When the (210) surface of TiTa3Si2 [P21/m] is calculated with DFT (r2SCAN), the surface energy is 2.43 J/m2.
When the (010) surface of Mg2TaN3 [C2/m] (9.2 Å film) is calculated with DFT (r2SCAN), the surface energy is 3.26 J/m2.